UIn2TlI6 (R3, rhombohedral) | r2SCAN+U | magnetic moment 0.3 Bohr magnetons per atom
InSr2N (P21/m, monoclinic) | r2SCAN+rVV10 | density of states at the Fermi level 0.26 per eV per atom